Computed values

Compound; Symmetry; Theory; Result
PS3Zn; C2/m; r2SCAN+D3(BJ); "conventional cell volume 393.0 Å³; number of atoms in the cell 20"
AuCa4Ga; P4/mmm; DFT (PBEsol); "unit cell volume (6 atoms) 172.6 Å³; volume per atom 28.76 Å³"
HfZrTi2O8; P2; DFT (r2SCAN); "cell volume V 126.3 Å³; number of formula units Z 1"
AsPtSi2Sr; I4mm; DFT (r2SCAN); unit-cell volume (Z = 2) 195.1 Å³